Simulation summary

[r2SCAN] YScMg (P4/nmm, no. 129): volume of the unit cell = 163.3 Å³, number of atoms in the cell = 6, volume per atom = 27.22 Å³
[r2SCAN] MnCoGa2 (P4/mmm): volume of the unit cell = 52.24 Å³, number of formula units Z = 1
[r2SCAN+U] Cr2P4O13 (P21/c): volume of the unit cell (Z = 4) = 906.7 Å³, volume per atom = 11.93 Å³
[PET-OMat-S (machine-learned potential)] T′-Sm2CuO4: volume of the unit cell (Z = 2) = 187.3 Å³
[r2SCAN] La3Ru (Pnma): volume of the unit cell (16 atoms) = 498.4 Å³
[r2SCAN] Pd2CuAg5 (P4/mmm): volume of the unit cell = 127.6 Å³, number of atoms in the cell = 8
[r2SCAN+rVV10] NbPdS3 (Pm, no. 6): volume of the unit cell (Z = 16) = 1528 Å³
[r2SCAN] RhTi4N3 (R-3m): volume of the unit cell (hexagonal axes, Z = 3) = 261.8 Å³, volume per atom = 10.91 Å³
[r2SCAN+D4] In5Ga2Sb7 (R3m, no. 160): volume of the unit cell (hexagonal axes) = 1387 Å³, number of atoms in the cell = 42
[r2SCAN] RbCaAs (P4/nmm, no. 129): volume of the unit cell = 210.2 Å³, number of atoms in the cell = 6
[r2SCAN] MnCo3 (Pm-3m, no. 221) (remark: doubtful): volume of the unit cell (4 atoms) = 46.97 Å³
[r2SCAN] Hf2Ta2C3 (C2/m, no. 12): volume of the unit cell = 185.9 Å³, number of atoms in the cell = 14